With HSE06, we obtain for Co₂Ge₂U (space group P4/mmm, #123) (remark: doubtful) a unit cell volume (Z = 2) of 168.3 Å³ and a volume per atom of 16.83 Å³.
Calculations on ClFInRb (space group Cc, #9) with r2SCAN yield a cell volume of 478.1 Å³, a number of atoms in the cell of 16 and a volume per atom of 29.88 Å³.